First-principles data

Na4FePtO6 [C2] was studied in r2SCAN+U, where its vibrational Helmholtz free energy at 50 K equals 58 meV atom⁻¹, its vibrational Helmholtz free energy at 100 K equals 57 meV atom⁻¹, its vibrational Helmholtz free energy at 200 K equals 48 meV atom⁻¹, its vibrational Helmholtz free energy at 298 K equals 31 meV atom⁻¹, its vibrational Helmholtz free energy at 600 K equals -58 meV atom⁻¹ and its vibrational Helmholtz free energy at 1000 K equals -234 meV atom⁻¹.
kieserite-type MgSeO4·H2O [C2/c, No. 15] was studied in r2SCAN meta-GGA, where its vibrational Helmholtz free energy at 50 K equals 131 meV atom⁻¹, its vibrational Helmholtz free energy at 100 K equals 130 meV atom⁻¹, its vibrational Helmholtz free energy at 200 K equals 123 meV atom⁻¹, its vibrational Helmholtz free energy at 298 K equals 110 meV atom⁻¹, its vibrational Helmholtz free energy at 600 K equals 42 meV atom⁻¹ and its vibrational Helmholtz free energy at 1000 K equals -96 meV atom⁻¹.
O4 Se1 Sr1 [Cmcm, No. 63] was studied in r2SCAN meta-GGA, where its vibrational Helmholtz free energy at 50 K equals 68 meV atom⁻¹, its vibrational Helmholtz free energy at 100 K equals 66 meV atom⁻¹, its vibrational Helmholtz free energy at 200 K equals 53 meV atom⁻¹, its vibrational Helmholtz free energy at 298 K equals 32 meV atom⁻¹, its vibrational Helmholtz free energy at 600 K equals -66 meV atom⁻¹ and its vibrational Helmholtz free energy at 1000 K equals -250 meV atom⁻¹.
Within r2SCAN+rVV10, Au2 S2 Sr1 [I41/amd, No. 141] is found to have a vibrational Helmholtz free energy at 50 K of 27 meV atom⁻¹, a vibrational Helmholtz free energy at 100 K of 19 meV atom⁻¹, a vibrational Helmholtz free energy at 200 K of -9 meV atom⁻¹, a vibrational Helmholtz free energy at 298 K of -47 meV atom⁻¹, a vibrational Helmholtz free energy at 600 K of -207 meV atom⁻¹ and a vibrational Helmholtz free energy at 1000 K of -479 meV atom⁻¹.
O6 Ta1 Tl1 W1 [Ima2, No. 46] was studied in r2SCAN meta-GGA, where its vibrational Helmholtz free energy at 50 K equals 63 meV atom⁻¹, its vibrational Helmholtz free energy at 100 K equals 59 meV atom⁻¹, its vibrational Helmholtz free energy at 200 K equals 44 meV atom⁻¹, its vibrational Helmholtz free energy at 298 K equals 22 meV atom⁻¹, its vibrational Helmholtz free energy at 600 K equals -84 meV atom⁻¹ and its vibrational Helmholtz free energy at 1000 K equals -278 meV atom⁻¹.
Within r2SCAN+U, In1 Mn2 O6 Ta1 [R3, No. 146] is found to have a vibrational Helmholtz free energy at 50 K of 60 meV atom⁻¹, a vibrational Helmholtz free energy at 100 K of 58 meV atom⁻¹, a vibrational Helmholtz free energy at 200 K of 48 meV atom⁻¹, a vibrational Helmholtz free energy at 298 K of 30 meV atom⁻¹, a vibrational Helmholtz free energy at 600 K of -63 meV atom⁻¹ and a vibrational Helmholtz free energy at 1000 K of -242 meV atom⁻¹.
Within r2SCAN meta-GGA, B2 Ba2 Mg1 O6 [R-3m, No. 166] is found to have a vibrational Helmholtz free energy at 50 K of 85 meV atom⁻¹, a vibrational Helmholtz free energy at 100 K of 83 meV atom⁻¹, a vibrational Helmholtz free energy at 200 K of 73 meV atom⁻¹, a vibrational Helmholtz free energy at 298 K of 57 meV atom⁻¹, a vibrational Helmholtz free energy at 600 K of -27 meV atom⁻¹ and a vibrational Helmholtz free energy at 1000 K of -190 meV atom⁻¹.
Al1 Fe1 O6 Te1 [P-31c, No. 163] was studied in r2SCAN+U, where its vibrational Helmholtz free energy at 50 K equals 80 meV atom⁻¹, its vibrational Helmholtz free energy at 100 K equals 80 meV atom⁻¹, its vibrational Helmholtz free energy at 200 K equals 74 meV atom⁻¹, its vibrational Helmholtz free energy at 298 K equals 63 meV atom⁻¹, its vibrational Helmholtz free energy at 600 K equals -5 meV atom⁻¹ and its vibrational Helmholtz free energy at 1000 K equals -149 meV atom⁻¹.